DFT results

1. Na2Mn2As2O (I4/mmm, tetragonal): r2SCAN hull distance 102 meV per atom, E_coh per atom 3.39 eV atom⁻¹, electronic DOS g(E_F) 0.29 per eV per atom, bare linear specific-heat coefficient γ_b 4.76 mJ/(mol K²), density 4.34 g/cm^3
2. MgCuAu3 (C2/c, monoclinic): r2SCAN hull distance 41 meV per atom, E_coh per atom 3.46 eV atom⁻¹, electronic DOS g(E_F) 0.27 per eV per atom, bare linear specific-heat coefficient γ_b 3.20 mJ/(mol K²), density 13.92 g/cm^3, formation energy per atom including spin-orbit coupling -0.293 eV atom⁻¹
3. CeRu4B4 (I41/acd, tetragonal): r2SCAN hull distance 0.0 meV per atom, E_coh per atom 6.55 eV atom⁻¹, electronic DOS g(E_F) 0.13 per eV per atom, bare linear specific-heat coefficient γ_b 2.79 mJ/(mol K²), density 9.27 g/cm^3
4. Y5Ni2Pt (I4/mcm, tetragonal): r2SCAN hull distance 34 meV per atom, E_coh per atom 4.98 eV atom⁻¹, electronic DOS g(E_F) 1.00 per eV per atom, bare linear specific-heat coefficient γ_b 18.96 mJ/(mol K²), density 6.79 g/cm^3, formation energy per atom including spin-orbit coupling -0.532 eV atom⁻¹
5. antifluorite Rh2P: r2SCAN hull distance 0.0 meV per atom, E_coh per atom 5.60 eV atom⁻¹, electronic DOS g(E_F) 0.30 per eV per atom, bare linear specific-heat coefficient γ_b 2.13 mJ/(mol K²), density 9.42 g/cm^3 [measured: density 9.367 g/cm³ (x-ray)]
6. La2Al3Sn (Pmm2): r2SCAN hull distance 0.0 meV per atom, E_coh per atom 4.28 eV atom⁻¹, electronic DOS g(E_F) 0.41 per eV per atom, bare linear specific-heat coefficient γ_b 5.76 mJ/(mol K²), density 5.03 g/cm^3, formation energy per atom including spin-orbit coupling -0.629 eV atom⁻¹
7. LuNi4B (P6/mmm, hexagonal): r2SCAN hull distance 0.0 meV per atom, E_coh per atom 5.34 eV atom⁻¹, electronic DOS g(E_F) 0.39 per eV per atom, bare linear specific-heat coefficient γ_b 5.46 mJ/(mol K²), density 9.85 g/cm^3
8. LiVPt6 (P4/mmm): r2SCAN hull distance 0.0 meV per atom, E_coh per atom 5.55 eV atom⁻¹, electronic DOS g(E_F) 0.84 per eV per atom, bare linear specific-heat coefficient γ_b 15.76 mJ/(mol K²), density 17.68 g/cm^3, formation energy per atom including spin-orbit coupling -0.497 eV atom⁻¹
9. Fe (R-3m, rhombohedral): r2SCAN hull distance 145 meV per atom, E_coh per atom 4.52 eV atom⁻¹, electronic DOS g(E_F) 0.92 per eV per atom, bare linear specific-heat coefficient γ_b 2.16 mJ/(mol K²), density 7.63 g/cm^3 [measured: Fe (Im-3m): cohesive energy 415.5 kJ/mol, or 4.306 eV per atom (heat of sublimation); Fe (cubic): density 7.87 g/cm³; Fe (α, Im-3m): Sommerfeld coefficient 5.02 mJ/(mol K²) (low-temperature heat capacity)]
10. LaSn2Te4 (Cmcm): r2SCAN+rVV10 hull distance 93 meV per atom, E_coh per atom 3.80 eV atom⁻¹, electronic DOS g(E_F) 0.47 per eV per atom, bare linear specific-heat coefficient γ_b 7.77 mJ/(mol K²), density 6.34 g/cm^3, formation energy per atom including spin-orbit coupling -0.765 eV atom⁻¹
11. TiMn4Pt15 (P4/mmm, tetragonal): r2SCAN hull distance 2 meV per atom, E_coh per atom 5.75 eV atom⁻¹, electronic DOS g(E_F) 0.70 per eV per atom, bare linear specific-heat coefficient γ_b 33.2 mJ/(mol K²), density 17.72 g/cm^3, formation energy per atom including spin-orbit coupling -0.583 eV atom⁻¹
12. ordered Ta1.5Nb1.5Pt (R32, rhombohedral): r2SCAN hull distance 0.0 meV per atom, E_coh per atom 7.28 eV atom⁻¹, electronic DOS g(E_F) 1.06 per eV per atom, bare linear specific-heat coefficient γ_b 10.04 mJ/(mol K²), density 14.58 g/cm^3, formation energy per atom including spin-orbit coupling -0.476 eV atom⁻¹
13. La6SnAs2Te3 (C2/m, monoclinic): r2SCAN+rVV10 hull distance 10 meV per atom, E_coh per atom 5.28 eV atom⁻¹, electronic DOS g(E_F) 0.39 per eV per atom, bare linear specific-heat coefficient γ_b 11.0 mJ/(mol K²), density 6.29 g/cm^3, formation energy per atom including spin-orbit coupling -1.740 eV atom⁻¹
14. Mg2Ag5Ga4 (P-1, triclinic): r2SCAN hull distance 40 meV per atom, E_coh per atom 2.70 eV atom⁻¹, electronic DOS g(E_F) 0.25 per eV per atom, bare linear specific-heat coefficient γ_b 6.5 mJ/(mol K²), density 7.36 g/cm^3
15. Zr2CAs (P63/mmc, hexagonal): r2SCAN hull distance 29 meV per atom, E_coh per atom 6.60 eV atom⁻¹, electronic DOS g(E_F) 0.52 per eV per atom, bare linear specific-heat coefficient γ_b 4.88 mJ/(mol K²), density 6.78 g/cm^3
16. NpSb2 (Cmce, orthorhombic): r2SCAN+rVV10 hull distance 0.0 meV per atom, E_coh per atom 4.20 eV atom⁻¹, electronic DOS g(E_F) 0.28 per eV per atom, bare linear specific-heat coefficient γ_b 1.98 mJ/(mol K²), density 9.42 g/cm^3, formation energy per atom including spin-orbit coupling -0.651 eV atom⁻¹